{"formula": "AuInGa2", "sg": "P2_1/m", "xc": "r²SCAN", "cell volume V (8 atoms) [Å³]": 159.2, "volume per atom [Å³]": 19.90}
{"formula": "NbRh2Hg", "sg": "I4/mmm", "xc": "SevenNet-l3i5 (machine-learned potential)", "remark": "doubtful: it relaxed to a cell whose proportions differ from the given one's by over 8%", "cell volume V [Å³]": 132.2, "number of formula units Z": 2}
{"formula": "SnGeO3", "sg": "R-3", "xc": "rVV10", "cell volume V (hexagonal axes) [Å³]": 459.0, "number of formula units Z": 6, "volume per atom [Å³]": 15.30}
{"formula": "K3Cu(CN)4 (potassium tetracyanidocuprate(I))", "sg": "R3c", "xc": "r²SCAN+rVV10", "cell volume V (hexagonal axes) [Å³]": 1323, "number of atoms in the cell": 72}
{"formula": "CoSn", "sg": "Pm-3m", "xc": "GGA-PBEsol", "cell volume V (2 atoms) [Å³]": 29.88}
{"formula": "Mg3ZnO4", "sg": "Cm", "xc": "r²SCAN", "cell volume V (96 atoms) [Å³]": 902.4, "volume per atom [Å³]": 9.400}
{"formula": "alpha-germanium(II) telluride", "xc": "LDA", "cell volume V (hexagonal axes) [Å³]": 156.0, "number of atoms in the cell": 6}
{"formula": "ScGaAl2N4", "sg": "P3m1", "xc": "PET-OMat-S (machine-learned potential)", "cell volume V (8 atoms) [Å³]": 95.08}
{"formula": "CaCuP2", "sg": "Fmm2", "xc": "r²SCAN", "cell volume V [Å³]": 574.4, "number of atoms in the cell": 32, "volume per atom [Å³]": 17.95}
{"formula": "Y2Ag2Sn", "sg": "P4/mbm", "xc": "PET-OMat-S (machine-learned potential)", "cell volume V (10 atoms) [Å³]": 241.0}
{"formula": "Li2TiGeO5", "sg": "P4/nmm", "xc": "HSE", "cell volume V [Å³]": 193.7, "number of formula units Z": 2}
{"formula": "Ga7AlMo8O32", "sg": "Fmm2", "xc": "r²SCAN+U", "cell volume V (192 atoms) [Å³]": 2022}